Within r2SCAN+rVV10, the Li(100) (Im-3m)/ZrN(100) (Fm-3m) interface is found to have a work of separation of 1.50 J/m², a shortest distance across of 1.98 Å and a contact potential of 0.903 eV.

the ZnP<sub>2</sub>(001) (P4<sub>3</sub>2<sub>1</sub>2)/Nd<sub>2</sub>O<sub>3</sub>(01-11) (P-3m1) interface was studied in r2SCAN+rVV10, where its work of separation equals 0.680 J/m², its shortest distance across equals 1.97 Å and its interface dipole equals 0.920 eV.

Within r2SCAN+rVV10, the In(101) (I4/mmm)/Ge(111) (Fd-3m) interface, lattice match 3 (remark: this method failed a lab check: work of separation) is found to have a work of separation of 1.38 J/m².

Within r2SCAN+rVV10, the V<sub>2</sub>AlC(0001) (P6<sub>3</sub>/mmc)/Mo(111) (Im-3m) interface is found to have a work of separation of 4.52 J/m², a shortest distance across of 2.33 Å and a contact potential of 0.876 eV.

Within r2SCAN+rVV10, the Ni(111) (Fm-3m)/NiB(010) (Cmcm) interface is found to have a work of separation of 3.59 J/m², a shortest distance across of 1.93 Å and a contact potential of -0.18 eV.

Within r2SCAN+rVV10, the MgCl<sub>2</sub>(0001) (P-3m1)/ThS<sub>2</sub>(001) (Pnma) interface is found to have a work of separation of 0.214 J/m², a shortest distance across of 3.22 Å and an interface dipole of -0.399 eV.

the CaS(100) (Fm-3m)/NaN<sub>3</sub>(01-12) (R-3m) interface was studied in r2SCAN+rVV10, where its work of separation equals 0.399 J/m², its shortest distance across equals 2.54 Å and its interface dipole equals 0.576 eV.

Within r2SCAN+rVV10, P21/m Ta2Se3(10-1) on I4/mmm Ba2ZnN2(101) (remark: this method failed a lab check: work of separation) is found to have a work of separation of 0.607 J/m².

P63/mmc Ru(10-11) on F-43m BN(110) was studied in r2SCAN+rVV10 (remark: this method failed a lab check: work of separation), where its work of separation equals 2.55 J/m².

the LaOS(110) (Cmce)/Sb<sub>2</sub>TeSe<sub>2</sub>(0001) (R3m) interface was studied in r2SCAN+rVV10, where its work of separation equals 0.37 J/m² and its shortest distance across equals 3.17 Å.

the Na(110) (Im-3m)/MoO<sub>2</sub>(100) (P4<sub>2</sub>/mnm) interface, lattice match 3 was studied in r2SCAN+rVV10, where its work of separation equals 1.47 J/m², its shortest distance across equals 2.19 Å and its contact potential equals -3.12 eV.

the Ba<sub>3</sub>P<sub>4</sub>(100) (Fdd2)/TiO<sub>2</sub>(100) (P4<sub>2</sub>/mnm) interface, lattice match 2 was studied in r2SCAN+rVV10, where its work of separation equals 0.960 J/m², its shortest distance across equals 2.66 Å and its interface dipole equals -2.66 eV.